Calculated properties

At the r2SCAN+rVV10 level, the KBr(100)/NaF(100) interface shows a W_sep of 0.224 J/m2, a shortest interatomic distance across the interface of 2.84 angstrom and a dipole-induced potential shift at the interface of 0.157 eV.
According to r²SCAN, monoclinic CuZnGaSe3 in Cm, monoclinic has a ΔE_f of -0.7 eV atom⁻¹.
At the r2SCAN+rVV10 level, monoclinic MgCdCl4 in C2/m, monoclinic shows an in-plane electron effective mass of 0.40 m_e, a m_e* (DOS) of 0.45 m_e, a conduction band effective density of states N_c at 300 K of 7.6e+18 per cm³, a gap to the next-higher conduction band of 2.13 eV, a m_h of 2.5 m_e and an in-plane hole effective mass of 2.1 m_e.
At the DFT-LDA level, hexagonal BaCu2 in P6/mmm, hexagonal (remark: without LO-TO splitting) shows a highest optical phonon frequency at Γ of 174 1/cm.
According to r2SCAN+rVV10, the V3S(110)/bcc W(100) interface has a W_sep of 5.93 J/m2, a shortest interatomic distance across the interface of 2.47 angstrom and a work function difference (V3S minus W) of -0.88 eV.
According to r²SCAN, tetragonal MgPd6Sn in P4/mmm, tetragonal has a real part of the dielectric function at 633 nm of -7.7 and an imaginary permittivity ε″ at 633 nm of 25.
According to r2SCAN+D4, trigonal Au2TiTe6 in P-3m1, trigonal has a volume of 27 Å³ per atom.
According to r²SCAN, tetragonal Ti5NbZn4 in P4/mmm, tetragonal has a B_0 of 115 GPa.
At the PET-OMat-S (machine-learned potential) level, tetragonal VPt4 in I4/m, tetragonal shows a volume of 15 Å³ per atom.
At the r2SCAN shifted to the HSE06 gap level, rhombohedral Cd2ScPaO6 in R3, rhombohedral shows an ordinary-ray index of refraction at a wavelength of 589 nm of 2.13 and a real part of the refractive index for E ∥ c at 589 nm of 2.10.
At the r²SCAN level, Ca2Pd3ZnAl4 in P-4m2 shows a Ca 3d projected DOS at the Fermi level (states/eV per Ca atom) of 0.46, a Pd 4d projected DOS at the Fermi level (states/eV per Pd atom) of 0.21, a Zn 3d projected DOS at the Fermi level (states/eV per Zn atom) of 0.014 and an Al 3p projected DOS at the Fermi level (states/eV per Al atom) of 0.60.
At the r2SCAN+rVV10 level, tetragonal In5Bi3 in I4/mcm, tetragonal shows a mean Bader atomic volume of indium of 25.3 Å^3 and a mean Bader atomic volume of bismuth of 33.0 Å^3.
According to r2SCAN+rVV10, amorphous silicon aluminum magnesium oxide (Si0.42Al0.34Mg0.24O1.59) (remark: a learned potential made the glass) has a Born effective charge averaged over Al atoms of 2.70 e, a Born effective charge averaged over Mg atoms of 2.06 e, a Born effective charge averaged over O atoms of -1.70 e and a Born effective charge averaged over Si atoms of 3.09 e.
According to r²SCAN, orthorhombic NbVNiIr in Pmmm, orthorhombic has a real part of the dielectric function at 633 nm of -2.6 and an imaginary permittivity ε″ at 633 nm of 34.
At the r²SCAN level, rhombohedral Sr3ZnPtO6 in R-3c, rhombohedral shows a mean Bader atomic volume of strontium of 16.0 Å^3, a mean Bader atomic volume of zinc of 10.6 Å^3, a mean Bader atomic volume of platinum of 11.8 Å^3 and a mean Bader atomic volume of oxygen of 13.2 Å^3.
At the r2SCAN+U level, SrNi2O4 in P21/m (at 600 K) shows a phonon frequency below which 50% of the heat is carried for a grain size of 100 nm of 98 1/cm and a phonon frequency below which 90% of the heat is carried for a grain size of 100 nm of 280 1/cm.